First-principles data

1. magnesium cadmium oxide MgCd$_{2}$O$_{3}$ [Cmcm]: r²SCAN cell volume V (24 atoms) 333.4 Å³
2. Ca$_{3}$TiOS$_{4}$ [P$\bar{1}$]: r²SCAN cell volume V (Z = 4) 746.6 Å³
3. WSi$_{2}$O$_{6}$ [C2/c]: PET-OMat-S (machine-learned potential) cell volume V (Z = 4) 456.8 Å³
4. indium aluminum gallium antimonide In$_{3}$Al$_{2}$GaSb$_{6}$ [P31m]: GGA-PBEsol cell volume V (Z = 1) 380.8 Å³, volume per atom 31.73 Å³
5. intermetallic SrRuNi [Imma]: HISS cell volume V (12 atoms) 213.6 Å³, volume per atom 17.80 Å³
6. V2MoRu [P4/mmm]: DFT-LDA cell volume V 52.82 Å³, number of formula units Z 1, volume per atom 13.21 Å³
7. Al$_{2}$SeS [P2/m]: DFT-LDA cell volume V (8 atoms) 180.0 Å³
8. Sc$_{2}$Zr$_{3}$C$_{4}$Cl$_{2}$ [P$\bar{3}$m1]: r²SCAN cell volume V 170.1 Å³, number of atoms in the cell 11
9. Hf3In3Al2 [P-62m]: r²SCAN+SOC cell volume V (8 atoms) 163.2 Å³, volume per atom 20.40 Å³
10. Sr2CuWO6 [C2/m]: SevenNet-l3i5 (machine-learned potential) cell volume V 264.6 Å³, number of atoms in the cell 20
11. cubic CsSnBr$_{3}$ [Pm$\bar{3}$m]: PBEsol+D3 cell volume V (Z = 1) 185.9 Å³
12. BiSb$_{3}$Se$_{4}$Te$_{2}$ [Pm]: HSE06+D3(BJ) cell volume V (10 atoms) 274.2 Å³, volume per atom 27.42 Å³
13. K2LiRhF6 [Fm-3m]: DFT-LDA cell volume V 478.5 Å³, number of formula units Z 4
14. magnesium scandium sulfide MgSc$_{2}$S$_{4}$ [R$\bar{3}$m]: rev-vdW-DF2 cell volume V (hexagonal axes, Z = 3) 492.3 Å³
15. La2YAlN [P4/mmm]: vdW-DF-cx cell volume V (5 atoms) 123.0 Å³
16. titanium molybdenum silicide Ti$_{3}$MoSi$_{4}$ [Pmmm]: TPSS cell volume V 113.8 Å³, number of atoms in the cell 8
17. intermetallic CaBi$_{2}$ [Cmcm]: LAK cell volume V 399.1 Å³, number of formula units Z 4
18. intermetallic Fe$_{6}$Co$_{4}$AuGa [P4/mmm]: r²SCAN cell volume V (Z = 2) 292.6 Å³
19. nickel niobium nitride NiNb$_{2}$N$_{4}$ [P2/c]: r²SCAN cell volume V 164.2 Å³, number of formula units Z 2
20. barium tin telluride Ba$_{2}$SnTe$_{3}$ [C2/c]: r²SCAN cell volume V 986.5 Å³, number of formula units Z 4
21. hafnium zirconium selenide HfZr$_{2}$Se$_{6}$ [P$\bar{3}$1m]: r²SCAN+rVV10 cell volume V 229.4 Å³, number of atoms in the cell 9
22. geikielite (MgTiO3) [R-3]: GGA-PBE cell volume V (hexagonal axes) 315.3 Å³, number of formula units Z 6
23. matlockite-type PbIF: GGA-PBE cell volume V (Z = 2) 183.4 Å³
24. Pb$_{3}$CdZn$_{2}$O$_{6}$(OH)$_{6}$ [Pnc2]: r²SCAN+rVV10 cell volume V (48 atoms) 479.5 Å³, volume per atom 9.990 Å³
25. lutetium tungsten oxide Lu$_{2}$W$_{3}$O$_{12}$ [Ia$\bar{3}$d]: r²SCAN cell volume V (136 atoms) 2498 Å³
26. lithium palladium chloride Li$_{2}$PdCl$_{6}$ [Fddd]: r²SCAN+rVV10 cell volume V 1508 Å³, number of atoms in the cell 72
27. Cu$_{3}$AsSe$_{3}$ [R3c]: GGA-PBEsol cell volume V (hexagonal axes) 783.1 Å³, number of atoms in the cell 42
28. vanadium phosphide VP$_{2}$ [C2/m]: GGA-PBEsol cell volume V (12 atoms) 160.3 Å³, volume per atom 13.36 Å³
29. Rb6Au2IBr3 [C2]: r²SCAN cell volume V 1040 Å³, number of atoms in the cell 24, volume per atom 43.32 Å³
30. barium iron indium oxide BaFe$_{4}$InO$_{7}$ [F$\bar{4}$3m]: MACE-MPA-0 (machine-learned potential) (remark: not the ground state) cell volume V 758.3 Å³, number of atoms in the cell 52
31. intermetallic LiMgPtBi [F$\bar{4}$3m]: GGA-PBEsol cell volume V 290.6 Å³, number of atoms in the cell 16
32. zirconium tin selenide ZrSnSe$_{4}$ [Imm2]: HSEsol cell volume V 315.4 Å³, number of formula units Z 2